First-principles data

PET-OMat-S (machine-learned potential) gives Co6Pd in C2/m a cell volume V (Z = 2) of 162.1 Å³. SOGGA predicts that NiCu₃Al₄ in P4/mmm has a cell volume V of 99.92 Å³, a number of atoms in the cell of 8 and a volume per atom of 12.49 Å³. r2SCAN gives Ca₂ScNbO₆ in R3 a cell volume V (hexagonal axes) of 374.1 Å³ and a number of formula units Z of 3. r²SCAN+D3(BJ) gives Kr in Fm-3m a unit cell volume (4 atoms) of 185.3 Å³.